Computed values

Ag1 Ga1 Mg1 S4 Zn1 in I$\bar{4}$ was studied in HSE06, where its unit cell volume equals 343.4 Å³ and its number of formula units Z equals 2.